When ThPd3Cs2S6 [Fmmm] is calculated with r²SCAN+rVV10, the first-neighbor distance r(Pd–S) is 2.35 Å, the first-neighbor distance r(Th–S) is 2.80 Å and the first-neighbor distance r(Cs–S) is 3.41 Å.